| Crystal | Space group | Method | Result |
|---|---|---|---|
| Ni₂SiO₄ | P6₃mc, No. 186 | r²SCAN+U | volume of the unit cell (Z = 4) 271.6 Å³ |
| Tl₂MnZr₂Se₆ | C2/m, No. 12 | r²SCAN+rVV10 | volume of the unit cell (Z = 2) 597.7 Å³ |
| CsLiWO₄ | I4̄, No. 82 | r²SCAN | volume of the unit cell 288.5 Å³; number of formula units Z 2 |
| Th3InN | Pm-3m | r²SCAN | volume of the unit cell (5 atoms) 125.9 Å³ |